Calculated properties

* La4RhTe2Se [P2/m]: r2SCAN+rVV10 average partial charge on lanthanum by Bader partitioning 1.51 e, average partial charge on rhodium by Bader partitioning -1.94 e, average partial charge on tellurium by Bader partitioning -1.33 e, average partial charge on selenium by Bader partitioning -1.45 e
* monoclinic RaTi(AsO4)2 [C2/m, no. 12]: r²SCAN average partial charge on radium by Bader partitioning 1.74 e, average partial charge on titanium by Bader partitioning 2.44 e, average partial charge on arsenic by Bader partitioning 2.86 e, average partial charge on oxygen by Bader partitioning -1.24 e